DFT results

With r2SCAN meta-GGA, we obtain for ScPtCuZn intermetallic [F-43m] a ΔE_hull of 101 meV/atom, a cohesive energy E_c of 4.43 eV/atom, a density of states at the Fermi energy of 0.46 per eV per atom, an unenhanced Sommerfeld coefficient γ of 4.36 mJ/(mol K²), a mass per unit volume of 10.03 g/cc and a ΔH_f (incl. SOC) of -0.646 eV/atom.
With r2SCAN+rVV10, we obtain for non-crystalline B17C64Si19 (2.982 g/cc) (remark: a learned potential made the glass) a vibrational entropy at 300 K of 0.876 k_B per atom and a zero-point energy of 134 meV/atom.
Calculations on Sc3ZrO (scandium zirconium oxide) [P4/mmm] with r2SCAN meta-GGA yield a ΔE_hull of 110 meV/atom, a cohesive energy E_c of 5.30 eV/atom, a density of states at the Fermi energy of 1.02 per eV per atom, an unenhanced Sommerfeld coefficient γ of 12.05 mJ/(mol K²) and a mass per unit volume of 4.26 g/cc.
With r2SCAN meta-GGA, we obtain for HoCo5P3 [Pnma] a ΔE_hull of 0.0 meV/atom, a density of states at the Fermi energy of 0.22 per eV per atom, an unenhanced Sommerfeld coefficient γ of 4.68 mJ/(mol K²), a mass per unit volume of 8.54 g/cc and a net non-4f magnetic moment of 0.00 μB per formula unit.
With r2SCAN meta-GGA, we obtain for BaSrZn10 intermetallic [Pmmm] a ΔE_hull of 54 meV/atom, a cohesive energy E_c of 1.75 eV/atom, a density of states at the Fermi energy of 0.37 per eV per atom, an unenhanced Sommerfeld coefficient γ of 10.6 mJ/(mol K²) and a mass per unit volume of 6.42 g/cc.
Calculations on Sc2IrO6 (scandium iridium oxide) [P42/mnm] with r2SCAN meta-GGA yield a S_vib at 50 K of 7.2 J/(mol K), a S_vib at 100 K of 32.4 J/(mol K), a S_vib at 200 K of 98.1 J/(mol K), a S_vib at 298 K of 158.4 J/(mol K), a S_vib at 600 K of 291.6 J/(mol K) and a S_vib at 1000 K of 401.4 J/(mol K).
With PBEsol+DMFT, we obtain for KRuO3 (potassium ruthenium oxide) [R-3m] an electronic specific heat coefficient of 8.050 mJ/(mol K²).
Calculations on NiPd2Cu2 [C2/m] with r2SCAN meta-GGA yield a ΔE_hull of 67 meV/atom, a cohesive energy E_c of 4.16 eV/atom, a density of states at the Fermi energy of 0.57 per eV per atom, an unenhanced Sommerfeld coefficient γ of 6.70 mJ/(mol K²) and a mass per unit volume of 10.34 g/cc.